DFT results

In the lab, unstrained MoGe2 (phase not stated) shows a band gap of 0 eV (metallic, no gap). Calculations on C11b MoGe2 (+1.5% [001]/[100] shear strain) with rVV10 yield a calculated bandgap of 0.00 eV.

With r²SCAN+rVV10, we obtain for CaLa4Sb5 (No. 71) a DOS-weighted average of E − E_F over occupied Sb 5p states of -1.17 eV.

With r2SCAN, we obtain for ScInTe3 (No. 36) a volume of 34.4 A^3/atom.

Calculations on TaNb3Mo3Al (No. 146) with PET-OMAD-S (machine-learned potential) yield an elastic tensor component C44 of 86.27 GPa, a VRH Poisson's ratio of 0.321, a longitudinal acoustic velocity (polycrystalline average) of 5.414 km s⁻¹, a transverse elastic wave velocity in the polycrystal of 2.781 km s⁻¹ and a θ_D from elastic constants of 364.2 K.

With r²SCANh, we obtain for LiMg2MnN4 (No. 31) a magnetic moment of 0.00 μB/atom.

Calculations on In3AsSe3 (No. 31) with r²SCAN+rVV10 shifted to the HSE06 gap yield a long-wavelength limit of the optical refractive index n_∞ of 2.77, a high-frequency dielectric constant ε_∞ of 7.69, a 589 nm refractive index of 3.08, a birefringence in the long-wavelength limit of 0.055, a Δn(589 nm) of 0.218 and a direct-transition absorption onset at α = 1 × 10⁴ cm⁻¹ of 1.45 eV.

Calculations on Cu3Au2Si (No. 8) with r2SCAN yield a minimum copper–silicon bond distance d_min of 2.39 Å, a minimum gold–silicon bond distance d_min of 2.48 Å and a minimum copper–gold bond distance d_min of 2.56 Å.

Calculations on the 121Sb Mössbauer spectrum of Ga2SbOCl7 (P21/m) with r²SCAN+rVV10 yield a Sb Mössbauer isomer shift with respect to InSb of -6.59 mm/s, a nuclear quadrupole coupling constant of antimony of 14.10 mm/s, an antimony electric field gradient (V_zz) of -32.2 ×10²¹ V/m² and an electric field gradient asymmetry η at the antimony nucleus of 0.65.

With PBE0, we obtain for a zinc–calcium defect pair (ZnGa–CaGa) in beta-Ga2O3 (remark: the host may rearrange around Ca_Ga–Zn_Ga(+1)) a pair binding energy (> 0 is attractive) for (Ca_Ga-Zn_Ga)^+1 formed from Ca_Ga^0 + Zn_Ga^+1 of 0.23 eV.

Calculations on ScGaAl2N4 (No. 65) (ε_biax = +1% in the (100) plane) with r2SCAN (remark: without LO-TO splitting) yield a highest-frequency Γ mode without LO–TO splitting of 748 cm-1.

With r2SCAN, we obtain for Sc6MoO12 (No. 148) a shear elastic modulus of 80 GPa and a Young's modulus of elasticity of 209 GPa.

Calculations on CsLiThF6 (No. 149) with r²SCAN+SOC yield a magnitude of the valence-band spin splitting of 220 meV, a conduction-band spin splitting of 0.00 meV and a spin-splitting strength α in the conduction band of 0.05 eV Å.